DFT results

cubic IrRhZnAl [P-43m, no. 215] by MACE-MPA-0 (machine-learned potential) -> unit-cell volume (Z = 4) 219.2 Å³, volume per atom 13.70 Å³
CaMg2 [P63/mmc] by r2SCAN -> volume of the conventional unit cell (12 atoms) 339.1 Å³
rhombohedral Ca₄MnO₅ [R-3m, no. 166] by r2SCAN+U -> unit cell volume (hexagonal axes) 395.1 Å³, number of atoms in the cell 30, volume per atom 13.17 Å³
tetragonal MgGa₂Te₄ [I-4, no. 82] by r2SCAN+rVV10 -> unit cell volume 448.4 Å³, number of atoms in the cell 14, volume per atom 32.03 Å³
tetragonal HfAg₅ [P4/mmm, no. 123] by mBEEF -> volume of the conventional unit cell (6 atoms) 107.5 Å³
Sc5Ga2N7 [C2/m] by MACE-MPA-0 (machine-learned potential) -> unit cell volume 308.6 Å³, number of formula units Z 2
monoclinic Cd₂TiSn₂O₈ [C2/m, no. 12] by r2SCAN -> conventional cell volume 340.1 Å³, number of atoms in the cell 26
In2Al5 [I4/mmm] by PBEsol -> conventional cell volume 266.5 Å³, number of formula units Z 2, volume per atom 19.03 Å³
Sc4CdSnC2 [P-6m2] by LDA -> unit-cell volume 138.8 Å³, number of atoms in the cell 8, volume per atom 17.35 Å³
Chevrel phase Mo₆FeSe₈ by MACE-MPA-0 (machine-learned potential) -> unit cell volume (hexagonal axes, Z = 3) 920.2 Å³, volume per atom 20.45 Å³
tetragonal NbRhAu [I4mm, no. 107] by OFR2 -> unit-cell volume (6 atoms) 96.76 Å³
NaCl-type CsF by PBE -> unit-cell volume 229.2 Å³, number of atoms in the cell 8